Q: What does PBEsol+DMFT at 600 K with a fixed double counting give for Ta2CoB2 (space group P4/mbm)?
A: The magnetic ions' share of the states at the poorer edge of the gap by DMFT, taken as 0 if there is no gap or a wide band sets it is 0.00 % and the electronic heat capacity coefficient by DMFT is 43.0 mJ/(mol K²).

Task: estimate the DFT (r2SCAN) result for Li2CeHfSe4 (space group P2/m, #10).
Answer: cohesive energy 4.59 eV/atom, states at Fermi level 0.39 per eV per atom, unenhanced Sommerfeld coefficient 7.28 mJ/(mol K²), density 5.98 g/cm³ and formation energy with spin-orbit coupling -1.636 eV/atom

Q: What does PBEsol+DMFT give for Sc2FeCo3 (space group R-3m) (-0.8% biaxial strain in the (0001) plane)?
A: The electronic heat capacity coefficient γ is 43.032 mJ/(mol K²).

Task: estimate the r2SCAN+rVV10 result for InP2S6 (space group R3).
Answer: isochoric heat capacity (50 K) 54.9 J/(mol K), isochoric heat capacity (100 K) 112.5 J/(mol K), isochoric heat capacity (200 K) 169.2 J/(mol K), isochoric heat capacity (298 K) 193.5 J/(mol K), isochoric heat capacity (600 K) 215.1 J/(mol K) and isochoric heat capacity (1000 K) 221.4 J/(mol K)

Q: What does PBEsol+DMFT give for Mn4CoGe (space group Cmmm)?
A: The electronic heat capacity coefficient γ is 72.42 mJ/(mol K²).

Q: What does PBEsol+DMFT give for Hf4TiPt3 (space group Cmmm, #65) (at the lattice parameters of Ta4TiPt3)?
A: The electronic heat capacity coefficient γ is 14.728 mJ/(mol K²).

Task: estimate the DFT (r2SCAN) result for La5Pd5Au2 (space group C2/m, #12).
Answer: energy above hull 47 meV/atom, cohesive energy 4.76 eV/atom, states at Fermi level 0.65 per eV per atom, unenhanced Sommerfeld coefficient 18.4 mJ/(mol K²), density 9.09 g/cm³ and formation energy with spin-orbit coupling -0.844 eV/atom

Q: What does DFT (r2SCAN) give for La4AgAl3 (space group P4/mmm, #123)?
A: The energy above hull is 65 meV/atom, the cohesive energy is 4.02 eV/atom, the states at Fermi level is 0.55 per eV per atom, the unenhanced Sommerfeld coefficient is 10.48 mJ/(mol K²) and the density is 5.59 g/cm³.

Task: estimate the PBEsol+DMFT result for the (1 0 0) surface plane of HfCo2Ga5 (space group I4/mmm, #139) (film thickness 3.9 Å).
Answer: electronic heat capacity coefficient γ 76.648 mJ/(mol K²)

Task: estimate the PBEsol+DMFT result for niobium metal (Nb) ([001] axis strained uniaxially by -3%).
Answer: electronic heat capacity coefficient γ 4.086 mJ/(mol K²)
Experiment gives unstrained Nb (bcc, Im-3m) a Sommerfeld coefficient of 7.79 mJ/(mol K²).

Q: What does DFT (r2SCAN) give for La2YZrP4 (space group P2/m)?
A: The energy above hull is 29 meV/atom, the cohesive energy is 5.64 eV/atom, the states at Fermi level is 0.23 per eV per atom, the unenhanced Sommerfeld coefficient is 4.40 mJ/(mol K²) and the density is 5.07 g/cm³.

Task: estimate the PBEsol+DMFT at 600 K with a fixed double counting result for Ti5Fe3 (space group P4/mmm, #123).
Answer: magnetic ions' share of the states at the poorer edge of the gap by DMFT, taken as 0 if there is no gap or a wide band sets it 0.00 % and electronic heat capacity coefficient by DMFT 19.92 mJ/(mol K²)